Calculations on tetragonal PdSe [P42/m] with SevenNet-l3i5 (machine-learned potential) yield a unit cell volume of 329.8 Å³ and a number of atoms in the cell of 16. Calculations on CdI2-type IrTe2 with r²SCAN+rVV10 yield a unit cell volume of 73.23 Å³, a number of formula units Z of 1 and a volume per atom of 24.41 Å³. Calculations on Tb2HgO4 [C2/m] with r²SCANh yield a unit cell volume of 418.3 Å³ and a number of formula units Z of 4. With r²SCAN+D3(BJ), we obtain for NaTaI6 [C2/m] a unit cell volume of 622.1 Å³, a number of atoms in the cell of 16 and a volume per atom of 38.88 Å³. Calculations on cubic Cl4K3Na [Pm-3m] with DFT-PBE yield a unit cell volume of 243.9 Å³ and a number of formula units Z of 1. With PET-OMAD-S (machine-learned potential), we obtain for monoclinic Al2B5P8Sc [Cm] a unit cell volume of 465.7 Å³ and a number of formula units Z of 2. Calculations on hexagonal MoN2Zr [P-6] with rev-vdW-DF2 yield a unit cell volume of 140.4 Å³, a number of formula units Z of 3 and a volume per atom of 11.70 Å³. Calculations on cubic Se3Sn4Te [Pm-3m] with PET-MAD-S 1.6 (machine-learned potential) yield a unit cell volume of 230.3 Å³ and a number of formula units Z of 1. With DFT-PBE, we obtain for Ta4GaTe4Se4 [F-43m] a unit cell volume (52 atoms) of 1337 Å³. With r²SCAN+rVV10, we obtain for tetragonal AlCuP4Sn2 [I-4] a unit cell volume of 349.3 Å³, a number of formula units Z of 2 and a volume per atom of 21.83 Å³. Calculations on Sr2SnS5 [P21212] with DFT-r2SCAN yield a unit cell volume of 762.9 Å³ and a number of formula units Z of 4. Calculations on hexagonal N4Sn3Y [P63/mmc] with DFT-PBEsol yield a unit cell volume (Z = 2) of 229.3 Å³. Calculations on MgTe [P42/mnm] with PET-OMAD-S (machine-learned potential) yield a unit cell volume of 278.8 Å³ and a number of formula units Z of 4. Calculations on cubic AuHf2Ru [Fm-3m] with r²SCAN+D3(BJ)+SOC yield a unit cell volume (Z = 4) of 286.3 Å³. Calculations on hexagonal AuLiSe [P63/mmc] with DFT-PBEsol yield a unit cell volume of 116.7 Å³, a number of atoms in the cell of 6 and a volume per atom of 19.45 Å³. Calculations on rhombohedral N2Sc3 [R-3m] with DFT-r2SCAN yield a unit cell volume (hexagonal axes) of 213.6 Å³ and a number of formula units Z of 3. Calculations on hcp Mg with DFT-r2SCAN yield a unit cell volume of 45.17 Å³ and a number of atoms in the cell of 2. Calculations on orthorhombic B2MnO4 [C222] with r²SCAN+U yield a unit cell volume of 114.4 Å³ and a number of atoms in the cell of 14. With DFT-PBEsol, we obtain for monoclinic Co3H8O12P2 [P21/c] a unit cell volume (50 atoms) of 422.8 Å³. With HSE06+D3, we obtain for monoclinic Ag2Ga2SeTe3 [C2] a unit cell volume of 445.4 Å³, a number of formula units Z of 2 and a volume per atom of 27.84 Å³. With RPBE, we obtain for monoclinic F4MgSr [P21] a unit cell volume (72 atoms) of 1076 Å³. With PET-MAD-S 1.6 (machine-learned potential), we obtain for orthorhombic S2Sc2Se [Fdd2] a unit cell volume (Z = 16) of 1782 Å³ and a volume per atom of 22.27 Å³. With DFT-r2SCAN, we obtain for trigonal InN2Y [P-3m1] a unit cell volume (12 atoms) of 163.9 Å³. With vdW-DF2, we obtain for AcCuOTe [P4/nmm] a unit cell volume of 193.8 Å³, a number of atoms in the cell of 8 and a volume per atom of 24.22 Å³. With BEEF-vdW, we obtain for cubic NiV7 [Im-3m] a unit cell volume (Z = 2) of 208.8 Å³. With r²SCAN+rVV10, we obtain for tetragonal AuCs5O2Po [P4/mmm] a unit cell volume of 345.7 Å³, a number of atoms in the cell of 9 and a volume per atom of 38.41 Å³. With DFT-PBE, we obtain for hexagonal Be17Rh2 [P-6m2] a unit cell volume of 162.6 Å³ and a number of atoms in the cell of 19. With PET-OMat-S (machine-learned potential), we obtain for triclinic Ag2Br2HgI2 [P1] a unit cell volume of 260.4 Å³ and a number of atoms in the cell of 7. Calculations on tetragonal AgBS2 [I-42d] with PET-OMat-S+D3(BJ) (machine-learned potential) yield a unit cell volume of 251.6 Å³ and a number of atoms in the cell of 16. With DFT-r2SCAN, we obtain for ZrSiC2 [R3m] a unit cell volume (hexagonal axes, 12 atoms) of 169.3 Å³ and a volume per atom of 14.11 Å³. With WC, we obtain for rhombohedral C2TiW [R-3m] a unit cell volume (hexagonal axes, 24 atoms) of 244.2 Å³. With HSE06+D3, we obtain for rhombohedral AlO3Sb [R-3] a unit cell volume (hexagonal axes) of 399.3 Å³, a number of atoms in the cell of 30 and a volume per atom of 13.31 Å³.